Mg2ZnSeS2 in Cmc21, Li on Zn's site / DD-RSH-CAM (remark: further charges may be stable) / (+/0) charge transition level above the VBM: 0.49 eV / (+/0) charge transition level below the CBM: 4.20 eV / (0/-) charge transition level above the VBM: 1.15 eV / (0/-) charge transition level below the CBM: 3.55 eV
chalcopyrite AgInS2 in I-42d, Tm on Ag's site / HSE06 hybrid DFT (remark: further charges may be stable; 4f levels left out) / (2+/+) charge transition level above the VBM: 1.44 eV / (2+/+) charge transition level below the CBM: 0.09 eV / (+/0) charge transition level above the VBM: 1.51 eV / (+/0) charge transition level below the CBM: 0.02 eV
Cd₅TeS₄ in #119, Cr replacing Cd (Cr_Cd), site 2a at 0 0 0 / HSE06 hybrid DFT / (+/0) charge transition level above the VBM: 0.09 eV / (+/0) charge transition level below the CBM: 1.29 eV
monoclinic HfO₂, Ti–C defect pair (Ti_Hf–C_O) / HSE06 hybrid DFT (remark: some electrons of C_O–Ti_Hf(-3) may be the host's own) / (2-/3-) charge transition level above the VBM: 5.01 eV / (2-/3-) charge transition level below the CBM: 0.68 eV
yavapaiite-type BaSn(PO₄)₂, K replacing Ba (K_Ba) / r2SCAN with HSE06 band edges (remark: further charges may be stable) / (0/-) charge transition level above the VBM: 1.59 eV / (0/-) charge transition level below the CBM: 4.36 eV
orthorhombic V₂O₅ in #59, vacant O site (Va_O), site 4e at 0.25 0.1 0.49 / HSE06 hybrid DFT (remark: further charges may be stable) / (2+/+) charge transition level above the VBM: 1.83 eV / (2+/+) charge transition level below the CBM: 1.54 eV
NaTa₃O₈ in #72, interstitial H atom (Hᵢ) / r2SCAN with HSE06 band edges (remark: further charges may be stable) / (+/-) charge transition level above the VBM: 4.13 eV / (+/-) charge transition level below the CBM: 0.10 eV
wurtzite-derived ZnSiN₂, P replacing Si (P_Si) / HSE06 hybrid DFT / (+/0) charge transition level above the VBM: 4.78 eV / (+/0) charge transition level below the CBM: 0.05 eV
CaHfS3 in Pnma, Hf on Ca's site / HSE06 hybrid DFT / (2+/+) charge transition level above the VBM: 2.26 eV / (2+/+) charge transition level below the CBM: 0.08 eV / (+/0) charge transition level above the VBM: 2.32 eV / (+/0) charge transition level below the CBM: 0.02 eV
AgBiF₄ in #123, Ag-on-Bi antisite (Ag_Bi) / r2SCAN with HSE06 band edges (remark: further charges may be stable) / (-/2-) charge transition level above the VBM: 1.97 eV / (-/2-) charge transition level below the CBM: 1.84 eV
PbB4O7 in Pmn21, N on O's site, site 4b at 0.22 0.87 0.32 / r2SCAN with HSE06 band edges / (0/-) charge transition level above the VBM: 1.62 eV / (0/-) charge transition level below the CBM: 4.01 eV
Sr2MgWO6 in I4/m, W on Mg's site / HSE06 hybrid DFT / (4+/3+) charge transition level above the VBM: 3.47 eV / (4+/3+) charge transition level below the CBM: 0.99 eV / (3+/2+) charge transition level above the VBM: 3.58 eV / (3+/2+) charge transition level below the CBM: 0.88 eV / (2+/+) charge transition level above the VBM: 3.64 eV / (2+/+) charge transition level below the CBM: 0.82 eV
NaPO₃ in #2, Sr replacing Na (Sr_Na), site 2i at 0.42 0.74 0.7 / HSE06 hybrid DFT / (+/-) charge transition level above the VBM: 5.16 eV / (+/-) charge transition level below the CBM: 2.04 eV
ZnInGaO₄ in #160, Ti replacing Zn (Ti_Zn) / r2SCAN with HSE06 band edges (remark: further charges may be stable) / (2+/+) charge transition level above the VBM: 2.90 eV / (2+/+) charge transition level below the CBM: 0.11 eV / (+/0) charge transition level below the CBM: 0.03 eV
NaBa₃TaO₆ in #167, vacant Ta site (Va_Ta) / r2SCAN with HSE06 band edges (remark: further charges may be stable) / (-/3-) charge transition level above the VBM: 1.96 eV / (-/3-) charge transition level below the CBM: 2.96 eV / (4-/5-) charge transition level above the VBM: 2.38 eV / (4-/5-) charge transition level below the CBM: 2.54 eV
YAg2GaS4 in P1, Mg on Y's site, site 1a at 0.38 0.59 0.97 / r2SCAN with HSE06 band edges / (0/-) charge transition level above the VBM: 0.50 eV / (0/-) charge transition level below the CBM: 1.25 eV